compound  symmetry  method  remark  heat of formation [eV per atom]
WV2IrO8  Imm2, #44  HSE06  doubtful: it includes the strain energy of another functional's geometry  -2.04
V2Mn3Fe4Si3  Imm2  r²SCAN  -  -0.33
Zr6Rh5Ir  Immm, #71  r²SCAN  -  -0.82
Na3Fe2Br8  C2/m, #12  r²SCAN+U+rVV10  -  -1.16